First-principles data

Within GGA-PBEsol, MgScNi (Cmcm, no. 63) is found to have a unit cell volume (Z = 4) of 203.9 Å³. Within BEEF-vdW, Ag₂CuSnS₄ (Fmm2, no. 42) is found to have a volume of the unit cell of 746.4 Å³ and a number of formula units Z of 4. Within HSE, Li₁₅Lu₁₆AuO₃₂ (Cm, no. 8) is found to have a volume of the unit cell (Z = 2) of 1524 Å³. Within r²SCAN+rVV10, Sr₁₅LaBi₁₂Br₄ (C222₁, no. 20) is found to have a unit-cell volume (Z = 4) of 4586 Å³.